ZrNi2Ga on a 4H-SiC (000-1) substrate by r2SCAN with HSE06 band edges (remark: this method failed its lab check) => electron barrier height 1.16 eV, hole barrier height 1.97 eV